[r2SCAN+SOC] tetragonal Rb4ZrS4 (P42/nmc, tetragonal): spin-orbit-induced spin splitting in the valence band = 0.00 meV, valence-band spin-splitting coefficient α = 0.00 eV Å, conduction band spin-splitting energy = 0.00 meV, linear spin-splitting coefficient of the conduction band = 0.00 eV Å